First-principles data

DFT (r2SCAN) predicts that Al₂V₃C (space group P4₁32) has a shear modulus of 131 GPa, a Young's modulus of 322 GPa, a Poisson ratio of 0.23, a density of 4.97 g/cm³, a hydrostatic bulk modulus of 200 GPa and a universal anisotropy index of 0.06. r2SCAN+rVV10 gives C₂₂H₂₇Cl₂NPb (space group C2) a shear modulus of 5.7 GPa, a Young's modulus of 14.9 GPa, a Poisson ratio of 0.31, a density of 1.83 g/cm³, a hydrostatic bulk modulus of 12.8 GPa and a universal anisotropy index of 0.74. DFT (r2SCAN) gives Ga₈Ni₆Si (space group R3̄) a shear modulus of 80.6 GPa, a Young's modulus of 205 GPa, a Poisson ratio of 0.27, a density of 7.75 g/cm³, a hydrostatic bulk modulus of 148 GPa and a universal anisotropy index of 0.14. Measurements on Zn2MoO7Se (P21) find a density of 4.545 g/cm³ (monoclinic, X-ray density). DFT (r2SCAN) gives Zn₂MoO₇Se (space group P2₁) a shear modulus of 21.3 GPa, a Young's modulus of 55.6 GPa, a Poisson ratio of 0.30, a density of 4.53 g/cm³, a hydrostatic bulk modulus of 43.0 GPa and a universal anisotropy index of 0.93.